Calculated properties

Ca2ZnCd3Ga2Al2 (C2) / WC / cell volume V 420.4 Å³ / number of atoms in the cell 20 / volume per atom 21.02 Å³
MnAg11O2 (P2/m) / r²SCAN / cell volume V (Z = 2) 444.4 Å³